Q: What does r2SCAN give for CaAgZnIn [No. 216]?
A: The E_hull is 85 meV/atom, the cohesive energy is 2.50 eV per atom, the DOS at the Fermi level is 0.29 per eV per atom, the band-structure Sommerfeld coefficient γ_band is 2.72 mJ/(mol K²) and the density is 6.53 g cm⁻³.